Formula  Symmetry  Case  Theory  Work function Φ [eV]
Co$_4$Ni (10$\bar{3}$) surface  P2$_1$/m, No. 11  -  DFT-r2SCAN  4.77
Y$_3$GaN (111) surface  Pm$\bar{3}$m, No. 221  outermost layer N, subsurface Y$_3$Ga  DFT-r2SCAN  4.27
Mn$_3$GaN (130) surface  Cmcm, No. 63  -  DFT-r2SCAN  4.15
NbRh (100) surface  P2/m, No. 10  outermost layer NbRh, subsurface Nb  DFT-r2SCAN  4.47
TaAlSi (0001) surface  P3$_2$12, No. 153  13.5 Å film  MS-B86bl  3.80
Fe$_4$Ir (120) surface  I4/m, No. 87  -  DFT-r2SCAN  3.91
Al$_3$NbN$_4$ (10$\bar{1}$0) surface  P6$_3$/mmc, No. 194  -  DFT-r2SCAN  3.11
MgZn$_2$Al$_2$ (100) surface  I4/mmm, No. 139  11.6 Å film  HSEsol  4.36